According to r²SCAN+U, copper chromium oxide (CuCr₃O₈) [C2/m] has a Weiss temperature of 43 K.

According to r²SCAN+rVV10 with HSE06 band edges, the V_Cd defect in mercury cadmium sulfide (HgCdS₂) [Pna2₁] (Δμ at the growth limit of lowest defect ΔH_f) has a ΔE_f(q = -2) with the Fermi energy at the VBM of 3.28 eV.

At the r2SCAN level, intermetallic Mg₅VRh₆ [Cmmm] shows a ħω_p (intraband, unscreened) of 4.77 eV, a smallest principal Drude plasma energy ħω_p of 4.62 eV, a lowest plasmon energy of 7.75 eV, a −ε′/ε″ (633 nm) of 0.04, a solar absorptance of an opaque sample of 37 % and a luminous transmittance of a 10 nm thick film of 17 %.

According to r2SCAN, intermetallic ScCu₂Al₂ [I4/mmm] has an avg. Bader charge (Sc) of 1.59 e, an avg. Bader charge (Cu) of -2.00 e and an avg. Bader charge (Al) of 1.20 e.

According to r2SCAN, Ca2CoGa4Ge2 [I4/mmm] has an absorption cross section per unit volume of a small sphere in water from 400 to 700 nm of 12 μm²/μm³ and an absorption cross section per unit volume of a small sphere in water from 700 to 1350 nm of 4.5 μm²/μm³.

According to anisotropic Eliashberg theory in r²SCAN, C₂N₃Sc₄Zr [R3̄m] (spin-orbit: if heavy) has a superconducting transition temperature from anisotropic Eliashberg theory in r2SCAN, including any correction for spin-orbit coupling of 0.0 K.

According to PBE0, Ag₂Ca₂F₂SeTe [P4mm] has a lowest optical-branch frequency at the BZ center (negative for an imaginary mode) of 50.60 cm-1.

At the r2SCAN level, titanium tin carbide (Ti₅Sn₂C₃) [R3̄m] shows a real permittivity ε′ at 633 nm of 4.6 and a dielectric loss factor ε″ at 633 nm wavelength of 17.

According to HSE06 + spin-orbit coupling, the germanium/ZnS₀.₁₈₇₅Se₀.₇₅Te₀.₀₆₂₅ interface, coherently strained to (110)-oriented GaAs (remark: this method failed a lab check: barrier for electrons) has a CBO (ZnS₀.₁₈₇₅Se₀.₇₅Te₀.₀₆₂₅ − Ge) of 0.0447 eV.

According to r2SCAN, the (202̄3) facet of tungsten manganese silicide (W₂Mn₃Si) [P6₃/mmc] has a surface energy σ of 2.92 J/m².

According to r2SCAN, cesium beryllium indium fluoride (CsBe₂InF₈) [C2/m] has a hole effective mass at 3° from [101̄] of 10 m_0, a m_h* along [101] of 29 m_0 and a hole eff. mass (b direction) of 37 m_0.

According to r2SCAN, LaPd2P2 [P4/nmm] has an Im ε_inter at ħω = 0.5 eV of 50, an Im ε_inter at ħω = 0.75 eV of 43, an Im ε_inter at ħω = 1 eV of 37, an Im ε_inter at ħω = 1.25 eV of 20, an Im ε_inter at ħω = 1.5 eV of 12 and an Im ε_inter at ħω = 2 eV of 11.

According to r2SCAN, BaCu4SnP2 [P4/mmm] has a plasma energy of 4.28 eV, an RMS Fermi velocity of 6.12 ×10⁵ m/s, a ρλ of 17.4 ×10⁻¹⁶ Ω m², a lowest free-carrier plasma energy of 3.21 eV, a max. plasma freq. of 4.73 eV and a figure of merit ρλ along the optimal transport axis of 14.9 ×10⁻¹⁶ Ω m².

At the r²SCAN+rVV10 level, Ni2Se3 [P-31c] shows a largest atomic magnetic moment of 0.64 Bohr magnetons, a saturation magnetisation μ_0M_s of 0.04 T and a modulus of the electron spin polarization P(E_F) of 56 %.

According to DD-PBE0, intermetallic ZrAuGa [F4̄3m] (+0.75% axial strain in the [001] direction) has a theoretical lowest direct band-gap energy E_dir of 0.749 eV.

According to r²SCAN+rVV10, Br₇Cs₂Ge₂Rb [C2/m] has an occupation n_4p per Ge atom of 1.7, an occupation n_4p per Br atom of 5.5 and an occupied Br 4p band centre relative to the VBM of -2.96 eV.